Calculated properties

[r2SCAN meta-GGA] Ga4CuIr (space group No. 141): ΔH_f = -0.27 eV atom⁻¹
[r2SCAN meta-GGA] Cu4Zr3Hf (space group No. 8): ΔH_f = -0.14 eV atom⁻¹
[r2SCAN meta-GGA] Fe5DyB2 (space group No. 71): ΔH_f = -0.23 eV atom⁻¹
[r2SCAN meta-GGA] Cr3As (space group No. 223): ΔH_f = 0.07 eV atom⁻¹